DFT-r2SCAN predicts that Ni2In3 with 4/8 of the Ni sublattice occupied by Ag has a volumetric change from elements to compound of -6.73 %, a formation energy relative to the pure elements of -0.1033 eV/atom and a formation energy relative to competing phases of 0.036 eV/atom. DFT-r2SCAN predicts that Pd3In7 has a volumetric change from elements to compound of -6.39 %, a formation energy relative to the pure elements of -448 kJ/mol and a formation energy relative to competing phases of -42 kJ/mol. DFT-r2SCAN gives CuSn with 5/10 of the Cu sublattice occupied by Au a volumetric change from elements to compound of -1.78 %, a formation energy relative to the pure elements of -0.142 eV/atom and a formation energy relative to competing phases of -0.013 eV/atom. DFT-r2SCAN predicts that CuAl alloyed with Pt at 5 of 10 Cu positions and Zn at 2 of 10 Al positions (remark: it fails the test of stability) has a volumetric change from elements to compound of 0.549 %, a formation energy relative to the pure elements of -0.645 eV/atom and a formation energy relative to competing phases of 0.074 eV/atom.